Simulation summary

crystal & symmetry & theory & result \\
\hline
tetragonal AgZn2 & I4/mcm & SevenNet-0 (machine-learned potential) & unit cell volume 207.1 Å³; number of formula units Z 4 \\
trigonal Ta2CrS6 & P-31m & r2SCAN+D3(BJ) & conventional cell volume (9 atoms) 173.7 Å³ \\
orthorhombic CuNb & Cmcm & PET-MAD-S 1.6 (machine-learned potential) & unit cell volume 118.6 Å³; number of formula units Z 4 \\
monoclinic NbWO4 & P2/m & rVV10 & volume of the conventional unit cell (6 atoms) 74.17 Å³ \\
hexagonal Mn3Ge & P6_3/mmc & PBE0 & unit cell volume 130.3 Å³; number of atoms in the cell 8 \\
tetragonal Sr2ZnAg4Ga3 & P-4m2 & DFT (r2SCAN) & cell volume V (Z = 1) 217.7 Å³ \\
orthorhombic Ba4AlGe3 & Pmm2 & DFT (r2SCAN) & unit cell volume 273.6 Å³; number of formula units Z 1 \\
rhombohedral In3Ga2N4As & R3m & MACE-MPA-0 (machine-learned potential) & unit-cell volume (hexagonal axes, Z = 3) 496.0 Å³ \\
orthorhombic Sc2InGaN4 & Cmmm & PET-OMAD-S+D3(BJ) (machine-learned potential) & cell volume V 174.2 Å³; number of atoms in the cell 16 \\
hexagonal NbCo3B2 & P6/mmm & DFT (PBEsol) & unit cell volume (Z = 1) 57.75 Å³ \\
hexagonal Nb7Ni6B8 & P6/m & DFT (PBE) & unit-cell volume (21 atoms) 230.4 Å³ \\
orthorhombic KLiBr2 & Cmcm & r2SCAN+rVV10 & unit cell volume (16 atoms) 457.6 Å³ \\
trigonal YScInN3 & P3m1 & MACE-MPA-0+D3(BJ) (machine-learned potential) & conventional cell volume 76.65 Å³; number of atoms in the cell 6; volume per atom 12.77 Å³ \\
LaPtP & I41md & DFT (PBE) & volume of the conventional unit cell (12 atoms) 256.4 Å³ \\
rhombohedral ScInS2 & R3m & DFT (r2SCAN) & unit cell volume (hexagonal axes, 12 atoms) 273.0 Å³ \\
AuYTe2 & P3m1 & DFT (PBEsol) & cell volume (Z = 1) 124.9 Å³ \\
hexagonal TiSe (titanium monoselenide) & P6_3/mmc & DFT (PBEsol) & conventional cell volume (Z = 2) 65.91 Å³ \\
rhombohedral NiAgCu3 & R3m & DFT (PBEsol) & cell volume (hexagonal axes, 15 atoms) 184.5 Å³ \\
orthorhombic MnFe2Pd4Pt5 & Pmm2 & CHGNet 0.3.0 (machine-learned potential) & cell volume V 178.7 Å³; number of atoms in the cell 12 \\
tetragonal Y4In3SnN4 & P4/nmm & DFT (r2SCAN) & unit cell volume 454.8 Å³; number of atoms in the cell 24; volume per atom 18.95 Å³ \\
tetragonal Hf2PdSb3 & P-4m2 & DFT (LDA) & unit cell volume 126.2 Å³; number of atoms in the cell 6 \\
tetragonal Ti5MoN6 & P4/mmm & DFT (r2SCAN) & unit cell volume 115.2 Å³; number of atoms in the cell 12 \\
cubic NdSb (neodymium antimonide) & Fm-3m & r2SCAN+rVV10 & cell volume V 259.4 Å³; number of formula units Z 4; volume per atom 32.43 Å³ \\
cubic TiMo2In & Fm-3m & DFT (r2SCAN) & unit-cell volume (Z = 4) 273.0 Å³; volume per atom 17.06 Å³ \\